Computed values

When Rb4U3NbO12 (Im-3m) is calculated with r2SCAN+U, the energy above hull is 27 meV/atom and the density is 7.18 g/cm³.
When TiRu2Ni (P4/mmm) is calculated with r2SCAN, the density of states within about 0.2 eV of the Fermi level is 0.932 states/eV per atom and the mean Fermi velocity is 4.114 10⁵ m/s.